SrCu4O3 (space group Pmma) by r2SCAN → conventional cell volume 1021 Å³, number of formula units Z 10, volume per atom 12.76 Å³
CdHg2ZnS4 (space group P3m1, no. 156) by SevenNet-l3i5 (machine-learned potential) → conventional cell volume 201.0 Å³, number of atoms in the cell 8, volume per atom 25.13 Å³
Na4ThW4O16 (space group I41/a) by r2SCAN → conventional cell volume (100 atoms) 1555 Å³, volume per atom 15.55 Å³
CdSnTe3 (space group R3m, no. 160) by PET-OMat-S (machine-learned potential) → conventional cell volume (hexagonal axes) 461.8 Å³, number of atoms in the cell 15, volume per atom 30.79 Å³
ZrAuGa (space group P-6m2) by PET-MAD-S 1.6 (machine-learned potential) → conventional cell volume 111.5 Å³, number of formula units Z 2
Nb (space group Fd-3m, no. 227) by HSE06 → conventional cell volume (24 atoms) 444.4 Å³
TiMoRu2 (space group P4/mmm, no. 123) by PBEsol → conventional cell volume 57.02 Å³, number of formula units Z 1, volume per atom 14.25 Å³
ZrTiSi4 (space group F222) by AM05 → conventional cell volume 359.0 Å³, number of formula units Z 4, volume per atom 14.96 Å³